Calculated properties

Zn$_{3}$As$_{2}$O$_{8}$ (No. 14), electrons as charge carriers by HSE06 + spin-orbit coupling → Seebeck coefficient (1e+18 cm⁻³ doping, 900 K) -507 μV/K, Seebeck coefficient (1e+19 cm⁻³ doping, 900 K) -312 μV/K, Seebeck coefficient (1e+20 cm⁻³ doping, 900 K) -135 μV/K
melt-quenched amorphous (HfO$_{2}$)$_{0.54}$(SiO$_{2}$)$_{0.24}$(TiO$_{2}$)$_{0.11}$(ZrO$_{2}$)$_{0.11}$ by r2SCAN+rVV10 (remark: a learned potential made the glass) → Cahill-Pohl lower limit to the thermal conductivity at 300 K 0.96 W/m-K, Cahill-Pohl minimum thermal conductivity at high temperature 1.1 W/m-K, v$_{L}$ 5.08 km/s, transverse sound velocity v$_{t}$ 2.64 km/s
ZnPt$_{5}$Ni$_{4}$ (No. 123) by r2SCAN → magnetisation μ$_{0M}$ 0.45 T, spin polarization at the Fermi level -58 %
C8H20Cl3NPd (C2/m) by r2SCAN+rVV10 → N 2p orbital occupancy per atom 2.8, occupied N 2p band center relative to the valence band maximum -6.47 eV, H 1s orbital occupancy per atom 0.7, occupied H 1s band center relative to the valence band maximum -5.00 eV, Pd 4d orbital occupancy per atom 8.8, occupied Pd 4d band center relative to the valence band maximum -1.52 eV
Fe5Rh6Pt (Cmmm) by r2SCAN → local magnetic moment on Pt 0.30 μ_B
Ba$_{2}$Sc$_{2}$B$_{4}$O$_{11}$ (No. 15), K dopant on a Ba site, in the growth that favours it most by r2SCAN with HSE06 band edges (remark: further charges may be stable) → formation energy (E$_{F}$ = E$_{g}$/2) -0.06 eV
ZnY2ScN (P4/mmm) by r2SCAN+D3(BJ)-ATM → average volume per atom 20 Å^3/atom
Sr$_{3}$Ba$_{3}$As$_{4}$P$_{2}$ (No. 189) by r2SCAN+rVV10 shifted to the HSE06 gap → static refractive index n(0) 2.75, high-frequency dielectric constant 7.57, refractive index at 589 nm 3.41, static electronic birefringence 0.610, optical birefringence at 589 nm 1.411, direct optical absorption onset E$_{onset}$ at 1 μm⁻¹ 1.68 eV
Pt$_{2}$CoSc$_{8}$ (No. 12) by r2SCAN → (ρλ)_max (worst transport axis) 37.6 ×10⁻¹⁶ Ω m², spin polarization of the current -13 %
MnCa$_{2}$As$_{2}$ (No. 36) by r2SCAN → net magnetization 0.0 μ_B/atom
In$_{2}$Pt$_{12}$ZrHf (No. 139) by PBEsol → DOS within ~0.4 eV of E$_{F}$ 0.481 states/eV per atom, arithmetic mean of the Voigt and Reuss shear moduli 90.63 GPa, polycrystalline Young's modulus (Hill) 241.3 GPa, elastic stiffness c11 377.4 GPa, elastic stiffness c12 145.4 GPa, elastic stiffness c13 193.1 GPa
HfY$_{15}$O$_{24}$ (No. 5) by r2SCAN → calculated density 5.32 g cm⁻³